Computed values

OsOCl2 (Immm) by r²SCAN+rVV10 => electron effective mass along b 0.11 mₑ, electron effective mass along [100] 12 mₑ, electron effective mass along c 19 mₑ
CrTa2Se2S4 (R3m), (0001) surface, ending in Se over Cr by r²SCAN+rVV10 => electron work function 5.79 eV
gamma-NiZrH3, n-type conduction by r²SCAN + SOC (remark: The undoped crystal's own electrons and holes change the coefficient by 10 μV/K or more up to 10²¹ per cm³ at 300 K, up to 10²¹ at 600 K and up to 10²¹ at 900 K, and the second set's often at heavier doping and lower temperature too. Those values, of which some even have their sign reversed, hang on the overlap, and on giving electrons and holes the same relaxation time. r2SCAN can close a real gap) => Seebeck coefficient S at T = 900 K and doping concentration 1e+18 cm⁻³ 4 uV/K, Seebeck coefficient S at T = 900 K and doping concentration 1e+19 cm⁻³ 4 uV/K, Seebeck coefficient S at T = 900 K and doping concentration 1e+20 cm⁻³ 4 uV/K, Seebeck coefficient S at T = 900 K and doping concentration 1e+21 cm⁻³ 4 uV/K
LuBa2O4 (I4/mmm) by DFT-r2SCAN => V/N 17.5 A^3/atom
Li2SrVCl6 (R3) by r²SCAN+U => electron effective mass 10.00 mₑ
HgIBr (Cmc21) by r²SCAN+rVV10 => Bader volume averaged over Hg sites 24.9 Å3, Bader volume averaged over I sites 43.9 Å3, Bader volume averaged over Br sites 37.4 Å3
HfTiC (C2/m) by DFT-PBEsol => ρ 9.05 g/cm^3, energy relative to the most stable decomposition products 62 meV/atom, N(E_F) 0.63 per eV per atom
CuBa4 (Cmce) by r²SCAN+rVV10 => V/N 53.7 A^3/atom
CuInO (I4/mmm) by DFT-r2SCAN => V/N 16.2 A^3/atom
zinc-blende GaAs (F-43m), Fe on Ga's site by r²SCAN with HSE06 band edges => number of singly occupied orbitals in the 0 charge state 5, number of singly occupied orbitals in the -1 charge state 4
MnAuCsTe2 (Cmme), lattice fixed to that of CsAuHgTe2 by DFT-HSE06 => frequency of the lowest Γ-point optical mode (negative values denote imaginary frequencies) 20.61 cm-1
HgSbP (P3m1) by r²SCAN+rVV10 => enthalpy of formation 0.12 eV per atom
Pm-3m RuAl(100) on P63/mmc MgMoN2(10-12) by r²SCAN+rVV10 with HSE06 band edges (remark: this method failed a lab check: a barrier's change between two metals on one substrate) => barrier height Φ_Bn 1.26 eV, barrier height Φ_Bp 0.0239 eV
Yb2Ni21B6 (Fm-3m) by DFT-r2SCAN => ytterbium electric field gradient (V_zz) 0.00 ×10²¹ V/m², boron electric field gradient (V_zz) 0.20 ×10²¹ V/m², EFG asymmetry parameter η at the B site 0.00, B NQCC (absolute value) 0.200 MHz, highest B NQR frequency 0.100 MHz
AlPd6Ti5 (Cmmm) by DFT-r2SCAN => saturation magnetization 0.048 T, electron spin polarisation at ε_F 15 %
ReLi5N4 (Pmmn), mobile holes (h⁺) by HSE06 + SOC => peak τ-scaled power factor σS²/τ at room temperature 20 ×10¹⁰ W/(m K² s), peak τ-scaled power factor σS²/τ at 600 K 35 ×10¹⁰ W/(m K² s), peak τ-scaled power factor σS²/τ at 900 K 40 ×10¹⁰ W/(m K² s)